DFT results

formula  space group  theory  remark  total spin moment per formula unit [μB]
ZrNbW  Imma  r2SCAN  -  0.00
Ti₂PdAg  Fm3̄m, #225  PBEsol  another spin order may be lower  0.79
Y₅N₃F₄  I4/mmm, #139  r2SCAN+D4  -  0.00
rhombohedral copper(I) ferrite  -  r2SCAN+U+rVV10  -  0.00
ZrNbF₆  Fm3̄m, #225  PBE  -  0.00
ScNi6As4  P-6m2  r2SCAN  -  0.00
CrFeN₂  P4̄m2, #115  r2SCAN  another spin order may be lower  2.06
Li₂TeI₆  R3̄, #148  r2SCAN+D4  -  0.00
Ba₂Hg₃Tl₃  R3m, #160  r2SCAN  -  0.00
SrCr₃Bi₄O₁₂  Im3̄, #204  r2SCAN  another spin order may be lower  3.42
Li₂PdH₂  I4/mmm, #139  r2SCAN  -  0.00
HgSO₄ (mercury(II) sulfate)  Cmcm, #63  HSE06  -  0.00
Pd₄Ag₂Hg₄Cd₃S₄  P4̄m2, #115  r2SCAN+rVV10  -  0.00
AgAuAl2O4  P2/m  r2SCAN  -  0.00
CsHBrCl  Ima2, #46  r2SCAN+rVV10  -  0.00
K2Cd(N3)4  C2  r2SCAN  -  0.00
Cs2CaSnCl6  Fm-3m  r2SCAN+rVV10  -  0.00
ScZr₄S₈  R3̄m, #166  r2SCAN  -  0.00
WCoCu₄  F4̄3m, #216  HSE06  another spin order may be lower  1.15
γ-cuprous iodide  F4̄3m, #216  r2SCAN  -  0.00
MgFe₄Sn₆  I4̄2m, #121  r2SCAN  -  0.00
Rb₂NaGaBi₂  Ibam, #72  PBE  -  0.00
MgMnCoNi  F-43m  r2SCAN  -  4.71
CsHg2F8  Immm  r2SCAN  -  0.00